First-principles data

La3Ir2Pd2Sn4 (Immm)
functional: r2SCAN
energy above hull: 63 meV/atom
cohesive energy: 5.11 eV/atom
states at Fermi level: 0.54 per eV per atom
unenhanced Sommerfeld coefficient: 14.1 mJ/(mol K²)
density: 9.29 g/cm³
formation energy with spin-orbit coupling: -0.807 eV/atom

intermetallic La₂Pd (Pnma)
functional: r2SCAN
energy above hull: 24 meV/atom
cohesive energy: 4.55 eV/atom
states at Fermi level: 1.04 per eV per atom
unenhanced Sommerfeld coefficient: 7.38 mJ/(mol K²)
density: 7.27 g/cm³

Nb₂C (niobium carbide) (Pbcn)
functional: r2SCAN
energy above hull: 17 meV/atom
cohesive energy: 7.40 eV/atom
states at Fermi level: 0.38 per eV per atom
unenhanced Sommerfeld coefficient: 2.70 mJ/(mol K²)
density: 7.80 g/cm³
measured: Nb2C (Mo2C type, hexagonal, P63/mmc): density = 7.85 g/cm³ (calculated from the lattice); Nb2C (hexagonal, P63/mmc): cohesive energy = 8.1 eV per atom (atomization energy from thermochemical data at 298 K); NbC0.5 (alloy, orthorhombic): Sommerfeld coefficient = 0.839 mJ/(mol K²)

Zr₃Zn₄Se (zirconium zinc selenide) (I4/mcm)
functional: r2SCAN
energy above hull: 69 meV/atom
cohesive energy: 3.79 eV/atom
states at Fermi level: 0.62 per eV per atom
unenhanced Sommerfeld coefficient: 11.76 mJ/(mol K²)
density: 7.26 g/cm³

RbCu2SnF8 (P-1)
functional: r2SCAN+U
energy above hull: 103 meV/atom
states at Fermi level: 0.28 per eV per atom
unenhanced Sommerfeld coefficient: 7.9 mJ/(mol K²)
density: 4.29 g/cm³
formation energy with spin-orbit coupling: -2.298 eV/atom

intermetallic Zr₃MnIr₂ (P4/mmm)
functional: r2SCAN
energy above hull: 119 meV/atom
cohesive energy: 6.38 eV/atom
states at Fermi level: 0.60 per eV per atom
unenhanced Sommerfeld coefficient: 8.46 mJ/(mol K²)
density: 10.88 g/cm³
formation energy with spin-orbit coupling: -0.612 eV/atom

intermetallic LaMg₇Zn₅ (Imm2)
functional: r2SCAN
energy above hull: 1 meV/atom
cohesive energy: 1.97 eV/atom
states at Fermi level: 0.27 per eV per atom
unenhanced Sommerfeld coefficient: 8.5 mJ/(mol K²)
density: 4.16 g/cm³

IrZnGe (iridium zinc germanide) (P4/nmm)
functional: r2SCAN
energy above hull: 57 meV/atom
cohesive energy: 4.41 eV/atom
states at Fermi level: 0.30 per eV per atom
unenhanced Sommerfeld coefficient: 2.13 mJ/(mol K²)
density: 11.5 g/cm³
formation energy with spin-orbit coupling: -0.236 eV/atom

MnAg2Zn4 (Cmmm)
functional: r2SCAN
energy above hull: 62 meV/atom
cohesive energy: 2.13 eV/atom
states at Fermi level: 0.34 per eV per atom
unenhanced Sommerfeld coefficient: 5.60 mJ/(mol K²)
density: 8.26 g/cm³

LaYC₃ (lanthanum yttrium carbide) (I2₁3)
functional: r2SCAN
energy above hull: 82 meV/atom
cohesive energy: 6.49 eV/atom
states at Fermi level: 0.32 per eV per atom
unenhanced Sommerfeld coefficient: 3.80 mJ/(mol K²)
density: 5.62 g/cm³

intermetallic NbWIr₂ (P4/mmm)
functional: r2SCAN
energy above hull: 56 meV/atom
cohesive energy: 7.60 eV/atom
states at Fermi level: 0.65 per eV per atom
unenhanced Sommerfeld coefficient: 6.08 mJ/(mol K²)
density: 17.9 g/cm³
formation energy with spin-orbit coupling: -0.429 eV/atom

Ca3PtZn3 (C2/m)
functional: r2SCAN
energy above hull: 34 meV/atom
cohesive energy: 2.84 eV/atom
states at Fermi level: 0.54 per eV per atom
unenhanced Sommerfeld coefficient: 8.96 mJ/(mol K²)
density: 5.16 g/cm³
formation energy with spin-orbit coupling: -0.497 eV/atom